Within r2SCAN+rVV10, a (1 0 0)-oriented surface of Cu2Ba3As4 (C2/m, No. 12) (Ba termination above As) is found to have a WF of 2.56 eV.

MoW4Nb (C2/m, No. 12) was studied in r²SCAN, where its bulk elastic modulus equals 287 GPa.